[r2SCAN] tetragonal AlPt₅Sc₄ (P4/mmm): Sc 3d PDOS at EF (states/eV/Sc atom) = 0.42, Pt 5d PDOS at EF (states/eV/Pt atom) = 0.21, Al 3p PDOS at EF (states/eV/Al atom) = 0.30
[r2SCAN] hexagonal RhCo₃Sc₂ (P6₃/mmc): Sc 3d PDOS at EF (states/eV/Sc atom) = 0.31, Co 3d PDOS at EF (states/eV/Co atom) = 0.49, Rh 4d PDOS at EF (states/eV/Rh atom) = 0.36
[r2SCAN] orthorhombic BiSn₃Ti₁₂ (Pmmm): Ti 3d PDOS at EF (states/eV/Ti atom) = 0.90, Sn 5s PDOS at EF (states/eV/Sn atom) = 0.014, Sn 5p PDOS at EF (states/eV/Sn atom) = 0.12, Bi 6s PDOS at EF (states/eV/Bi atom) = 0.015, Bi 6p PDOS at EF (states/eV/Bi atom) = 0.11
[r2SCAN+U] CuPt3O6 (Cmmm): Cu 3d PDOS at EF (states/eV/Cu atom) = 0.56, Pt 5d PDOS at EF (states/eV/Pt atom) = 0.22, O 2p PDOS at EF (states/eV/O atom) = 0.038
[r2SCAN] monoclinic Sn₂Au₄Ca₃ (C2/m): Ca 3d PDOS at EF (states/eV/Ca atom) = 0.35, Au 5d PDOS at EF (states/eV/Au atom) = 0.079, Sn 5s PDOS at EF (states/eV/Sn atom) = 0.035, Sn 5p PDOS at EF (states/eV/Sn atom) = 0.62
[r2SCAN+U+rVV10] tetragonal CrRb₃Cl₇ (P4/mbm): Cr 3d PDOS at EF (states/eV/Cr atom) = 0.98, Cl 3p PDOS at EF (states/eV/Cl atom) = 1.13
[r2SCAN] rhombohedral Sn₂In₃AuS₈ (R3m): Au 5d PDOS at EF (states/eV/Au atom) = 0.014, In 5s PDOS at EF (states/eV/In atom) = 0.001, In 5p PDOS at EF (states/eV/In atom) = 0.003, Sn 5s PDOS at EF (states/eV/Sn atom) = 0.11, Sn 5p PDOS at EF (states/eV/Sn atom) = 0.029, S 3p PDOS at EF (states/eV/S atom) = 0.057
[r2SCAN] monoclinic Ga₂In₂Ca₃ (C2/m): Ca 3d PDOS at EF (states/eV/Ca atom) = 0.28, In 5s PDOS at EF (states/eV/In atom) = 0.031, In 5p PDOS at EF (states/eV/In atom) = 0.44, Ga 4s PDOS at EF (states/eV/Ga atom) = 0.010, Ga 4p PDOS at EF (states/eV/Ga atom) = 0.25
[r2SCAN] monoclinic Zn₁₁FeLa (C2/m): La 5d PDOS at EF (states/eV/La atom) = 0.67, La 4f PDOS at EF (states/eV/La atom) = 0.070, Fe 3d PDOS at EF (states/eV/Fe atom) = 0.93, Zn 3d PDOS at EF (states/eV/Zn atom) = 0.007
[r2SCAN] orthorhombic InPt₃Mg₂ (Cmmm): Pt 5d PDOS at EF (states/eV/Pt atom) = 0.13, In 5s PDOS at EF (states/eV/In atom) = 0.072, In 5p PDOS at EF (states/eV/In atom) = 0.30
[r2SCAN] MgRhPt (Imma): Pt 5d PDOS at EF (states/eV/Pt atom) = 0.42, Rh 4d PDOS at EF (states/eV/Rh atom) = 0.79
[r2SCAN] tetragonal Zn₂La₂Ca (P4/mbm): Ca 3d PDOS at EF (states/eV/Ca atom) = 0.39, La 5d PDOS at EF (states/eV/La atom) = 1.29, La 4f PDOS at EF (states/eV/La atom) = 0.11, Zn 3d PDOS at EF (states/eV/Zn atom) = 0.012
[r2SCAN] tetragonal Zn₁₅Cu₄Mn (P4/mmm): Mn 3d PDOS at EF (states/eV/Mn atom) = 0.70, Cu 3d PDOS at EF (states/eV/Cu atom) = 0.051, Zn 3d PDOS at EF (states/eV/Zn atom) = 0.006
[r2SCAN] trigonal Bi₂Ti₆N (P-3m1): Ti 3d PDOS at EF (states/eV/Ti atom) = 1.13, Bi 6s PDOS at EF (states/eV/Bi atom) = 0.022, Bi 6p PDOS at EF (states/eV/Bi atom) = 0.15, N 2p PDOS at EF (states/eV/N atom) = 0.11
[r2SCAN] MgNi6Zn5 (Immm): Ni 3d PDOS at EF (states/eV/Ni atom) = 0.30, Zn 3d PDOS at EF (states/eV/Zn atom) = 0.010
[r2SCAN+rVV10] hexagonal Bi₂RuLa₆ (P-62m): La 5d PDOS at EF (states/eV/La atom) = 0.80, La 4f PDOS at EF (states/eV/La atom) = 0.071, Ru 4d PDOS at EF (states/eV/Ru atom) = 0.43, Bi 6s PDOS at EF (states/eV/Bi atom) = 0.015, Bi 6p PDOS at EF (states/eV/Bi atom) = 0.10